DFT results

1. K3LuI6 in Fm-3m: DFT (PBE) cell volume V (Z = 4) 2014 Å³